DFT results

PBEsol predicts that AgAlGeSe<sub>2</sub>S<sub>2</sub> (space group C2) has an ε<sub>s</sub> of 10.2.
r²SCAN predicts that Sr<sub>4</sub>Se<sub>2</sub>BrCl<sub>3</sub> (space group Cm) (in the Sr<sub>4</sub>Te<sub>2</sub>BrCl<sub>3</sub> lattice) has an ε<sub>s</sub> of 11.2.